Task: estimate the r²SCAN+rVV10 result for BiPoTl₃ (space group P2₁/m, No. 11).
Answer: Vzz at the Bi nucleus -55.5 ×10²¹ V/m², EFG asymmetry (Bi) 0.27, absolute value of the nuclear quadrupole coupling constant of bismuth 566 MHz, highest NQR transition frequency for Bi 93.8 MHz, Vzz at the Po nucleus 15.3 ×10²¹ V/m² and EFG asymmetry (Po) 0.57

Task: estimate the r²SCAN result for AsPPt (space group P2₁3, No. 198).
Answer: Vzz at the As nucleus 6.75 ×10²¹ V/m², EFG asymmetry (As) 0.00, absolute value of the nuclear quadrupole coupling constant of arsenic 50.8 MHz, highest NQR transition frequency for As 25.4 MHz, Vzz at the P nucleus 2.92 ×10²¹ V/m² and EFG asymmetry (P) 0.00

Task: estimate the r²SCAN result for CaP₂Rh₂ (space group I4/mmm, No. 139).
Answer: Vzz at the P nucleus 3.74 ×10²¹ V/m² and EFG asymmetry (P) 0.00

Q: What does r²SCAN give for GdGa2 (space group P6/mmm)?
A: The Vzz at the Gd nucleus is 3.33 ×10²¹ V/m², the EFG asymmetry (Gd) is 0.16, the absolute value of the nuclear quadrupole coupling constant of gadolinium is 102 MHz, the highest NQR transition frequency for Gd is 51.4 MHz, the Vzz at the Ga nucleus is 0.60 ×10²¹ V/m² and the EFG asymmetry (Ga) is 0.17.

Task: estimate the r²SCAN+rVV10 result for calcium hydrogen sulfide (space group P3̄m1, No. 164).
Answer: Vzz at the Ca nucleus 0.97 ×10²¹ V/m², EFG asymmetry (Ca) 0.00, absolute value of the nuclear quadrupole coupling constant of calcium 0.953 MHz, highest NQR transition frequency for Ca 0.204 MHz, Vzz at the H nucleus 2.20 ×10²¹ V/m² and EFG asymmetry (H) 0.00

Q: What does r²SCAN give for Zr3C2Bi (space group P63/mmc)?
A: The Vzz at the C nucleus is 0.47 ×10²¹ V/m², the EFG asymmetry (C) is 0.00, the Vzz at the Bi nucleus is -54.8 ×10²¹ V/m², the EFG asymmetry (Bi) is 0.00, the absolute value of the nuclear quadrupole coupling constant of bismuth is 560 MHz and the highest NQR transition frequency for Bi is 93.3 MHz.

Q: What does r²SCAN give for Ru₂VW (space group P4/mmm, No. 123)?
A: The Vzz at the Ru nucleus is -1.22 ×10²¹ V/m², the EFG asymmetry (Ru) is 0.00, the absolute value of the nuclear quadrupole coupling constant of ruthenium is 13.6 MHz and the highest NQR transition frequency for Ru is 4.08 MHz.

Q: What does r²SCAN+rVV10 give for F₆Hg₃Re (space group C2/m, No. 12)?
A: The Vzz at the Re nucleus is -26.1 ×10²¹ V/m², the EFG asymmetry (Re) is 0.11, the absolute value of the nuclear quadrupole coupling constant of rhenium is 1225 MHz and the highest NQR transition frequency for Re is 367 MHz.

Q: What does r²SCAN+rVV10 give for Bi₃Rb₃S₈Sn (space group R3̄m, No. 166)?
A: The Vzz at the Rb nucleus is -6.79 ×10²¹ V/m², the EFG asymmetry (Rb) is 0.19, the absolute value of the nuclear quadrupole coupling constant of rubidium is 21.9 MHz, the highest NQR transition frequency for Rb is 11.0 MHz, the Vzz at the Bi nucleus is 3.67 ×10²¹ V/m² and the EFG asymmetry (Bi) is 0.91.

Task: estimate the r²SCAN+rVV10 result for ClLaTe (space group Pnma, No. 62).
Answer: Vzz at the La nucleus 2.69 ×10²¹ V/m², EFG asymmetry (La) 0.15, absolute value of the nuclear quadrupole coupling constant of lanthanum 13.4 MHz, highest NQR transition frequency for La 2.86 MHz, Vzz at the Te nucleus -8.15 ×10²¹ V/m² and EFG asymmetry (Te) 0.16

Task: estimate the r²SCAN result for ordered ScIn₀.₂₅Ga₀.₇₅ (space group Pmm2, No. 25).
Answer: Vzz at the In nucleus 5.59 ×10²¹ V/m², EFG asymmetry (In) 0.71, absolute value of the nuclear quadrupole coupling constant of indium 104 MHz and highest NQR transition frequency for In 16.6 MHz

Q: What does r²SCAN give for GeIn₂MgN₄ (space group I4̄2m, No. 121)?
A: The Vzz at the N nucleus is -3.18 ×10²¹ V/m², the EFG asymmetry (N) is 0.99, the absolute value of the nuclear quadrupole coupling constant of nitrogen is 1.57 MHz and the highest NQR transition frequency for N is 1.57 MHz.

Task: estimate the r²SCAN+rVV10 result for O₇P₄S (space group P1̄, No. 2).
Answer: Vzz at the S nucleus 17.4 ×10²¹ V/m², EFG asymmetry (S) 0.11, absolute value of the nuclear quadrupole coupling constant of sulfur 29.2 MHz and highest NQR transition frequency for S 14.6 MHz

Q: What does r²SCAN+rVV10 give for AgIO₈S₂ (space group C2/m, No. 12)?
A: The Vzz at the Ag nucleus is -9.26 ×10²¹ V/m², the EFG asymmetry (Ag) is 0.14, the Vzz at the S nucleus is -5.21 ×10²¹ V/m², the EFG asymmetry (S) is 0.42, the absolute value of the nuclear quadrupole coupling constant of sulfur is 8.74 MHz and the highest NQR transition frequency for S is 4.50 MHz.

Q: What does r²SCAN give for GaGe₄Sr₂Zn₃ (space group P4̄m2, No. 115)?
A: The Vzz at the Sr nucleus is 1.56 ×10²¹ V/m², the EFG asymmetry (Sr) is 0.43, the absolute value of the nuclear quadrupole coupling constant of strontium is 11.5 MHz, the highest NQR transition frequency for Sr is 1.88 MHz, the Vzz at the Ga nucleus is -4.38 ×10²¹ V/m² and the EFG asymmetry (Ga) is 0.00.

Q: What does r²SCAN+U give for F₉In₃V₂ (space group R3̄c, No. 167)?
A: The Vzz at the In nucleus is -4.90 ×10²¹ V/m², the EFG asymmetry (In) is 0.89, the absolute value of the nuclear quadrupole coupling constant of indium is 91.5 MHz, the highest NQR transition frequency for In is 14.2 MHz, the Vzz at the V nucleus is 8.05 ×10²¹ V/m² and the EFG asymmetry (V) is 0.00.

Task: estimate the r²SCAN+rVV10 result for K₂PtTe₂ (space group Immm, No. 71).
Answer: Vzz at the K nucleus 1.01 ×10²¹ V/m², EFG asymmetry (K) 0.81, absolute value of the nuclear quadrupole coupling constant of potassium 1.48 MHz, highest NQR transition frequency for K 0.817 MHz, Vzz at the Te nucleus -32.8 ×10²¹ V/m² and EFG asymmetry (Te) 0.29

Q: What does r²SCAN give for IrMgO₆Ta (space group P4₂nm, No. 102)?
A: The Vzz at the Mg nucleus is -1.03 ×10²¹ V/m², the EFG asymmetry (Mg) is 0.75, the absolute value of the nuclear quadrupole coupling constant of magnesium is 4.95 MHz, the highest NQR transition frequency for Mg is 1.37 MHz and the Vzz at the Ta nucleus is 15.1 ×10²¹ V/m².

Task: estimate the r²SCAN result for Hf2Pd3Cu2 (space group C2/m).
Answer: Vzz at the Hf nucleus 5.80 ×10²¹ V/m², EFG asymmetry (Hf) 0.68, absolute value of the nuclear quadrupole coupling constant of hafnium 472 MHz, highest NQR transition frequency for Hf 96.2 MHz, Vzz at the Cu nucleus 1.61 ×10²¹ V/m² and EFG asymmetry (Cu) 0.64

Q: What does r²SCAN give for Pd₄Sn₄Y₃ (space group Immm, No. 71)?
A: The Vzz at the Pd nucleus is -3.06 ×10²¹ V/m², the EFG asymmetry (Pd) is 0.33, the absolute value of the nuclear quadrupole coupling constant of palladium is 48.8 MHz and the highest NQR transition frequency for Pd is 14.4 MHz.

Q: What does r²SCAN+rVV10 give for BiGeKS₄ (space group P2₁/c, No. 14)?
A: The Vzz at the K nucleus is 0.64 ×10²¹ V/m², the EFG asymmetry (K) is 0.45, the absolute value of the nuclear quadrupole coupling constant of potassium is 0.927 MHz, the highest NQR transition frequency for K is 0.479 MHz, the Vzz at the Bi nucleus is 11.4 ×10²¹ V/m² and the EFG asymmetry (Bi) is 0.27.

Task: estimate the r²SCAN+rVV10 result for Ba₂FHTe (space group I4̄m2, No. 119).
Answer: Vzz at the Ba nucleus 5.85 ×10²¹ V/m², EFG asymmetry (Ba) 0.54, absolute value of the nuclear quadrupole coupling constant of barium 33.4 MHz, highest NQR transition frequency for Ba 17.5 MHz, Vzz at the H nucleus -0.02 ×10²¹ V/m² and EFG asymmetry (H) 0.00

Q: What does r²SCAN give for Ag₃Au₂Pd (space group P6/mmm, No. 191)?
A: The Vzz at the Ag nucleus is 3.68 ×10²¹ V/m² and the EFG asymmetry (Ag) is 0.98.

Q: What does r²SCAN give for Li2AgSnF8 (space group Cmmm)?
A: The Vzz at the Sn nucleus is -6.52 ×10²¹ V/m² and the EFG asymmetry (Sn) is 0.73.

Task: estimate the r²SCAN result for AgCu₂LiO₂ (space group Ibam, No. 72).
Answer: Vzz at the Li nucleus -0.135 ×10²¹ V/m², EFG asymmetry (Li) 0.15, absolute value of the nuclear quadrupole coupling constant of lithium 0.131 MHz, highest NQR transition frequency for Li 0.066 MHz, Vzz at the Ag nucleus -12.8 ×10²¹ V/m² and EFG asymmetry (Ag) 0.08

Task: estimate the r²SCAN+U result for CsFePO₄·6H₂O (space group Imm2, No. 44).
Answer: Vzz at the Cs nucleus 1.55 ×10²¹ V/m², EFG asymmetry (Cs) 0.79, absolute value of the nuclear quadrupole coupling constant of cesium 0.129 MHz, highest NQR transition frequency for Cs 0.026 MHz, Vzz at the Fe nucleus 20.3 ×10²¹ V/m² and EFG asymmetry (Fe) 0.02

Task: estimate the r²SCAN result for Al₂Rb₂SiSn (space group P4mm, No. 99).
Answer: Vzz at the Al nucleus -0.67 ×10²¹ V/m², EFG asymmetry (Al) 0.59, absolute value of the nuclear quadrupole coupling constant of aluminum 2.39 MHz, highest NQR transition frequency for Al 0.676 MHz, Vzz at the Sn nucleus -4.59 ×10²¹ V/m² and EFG asymmetry (Sn) 0.00

Task: estimate the r²SCAN result for Zr6CO2 (space group P-31m).
Answer: Vzz at the O nucleus -0.61 ×10²¹ V/m², EFG asymmetry (O) 0.00, absolute value of the nuclear quadrupole coupling constant of oxygen 0.378 MHz and highest NQR transition frequency for O 0.113 MHz

Task: estimate the r²SCAN result for Ba3CaGa3 (space group P63/mmc).
Answer: Vzz at the Ca nucleus 0.82 ×10²¹ V/m², EFG asymmetry (Ca) 0.00, absolute value of the nuclear quadrupole coupling constant of calcium 0.809 MHz and highest NQR transition frequency for Ca 0.173 MHz

Task: estimate the r²SCAN+rVV10 result for AsBa₂GaP (space group Pmmn, No. 59).
Answer: Vzz at the Ba nucleus -1.87 ×10²¹ V/m², EFG asymmetry (Ba) 0.21, absolute value of the nuclear quadrupole coupling constant of barium 10.7 MHz, highest NQR transition frequency for Ba 5.38 MHz, Vzz at the Ga nucleus 6.27 ×10²¹ V/m² and EFG asymmetry (Ga) 0.97

Q: What does r²SCAN give for CNiY (space group P4₂/mmc, No. 131)?
A: The Vzz at the C nucleus is -2.50 ×10²¹ V/m² and the EFG asymmetry (C) is 0.01.

Q: What does r²SCAN give for MgPd₃Sc₄ (space group P4/mmm, No. 123)?
A: The Vzz at the Sc nucleus is 0.67 ×10²¹ V/m², the EFG asymmetry (Sc) is 1, the absolute value of the nuclear quadrupole coupling constant of scandium is 3.55 MHz, the highest NQR transition frequency for Sc is 0.679 MHz and the Vzz at the Mg nucleus is 0.01 ×10²¹ V/m².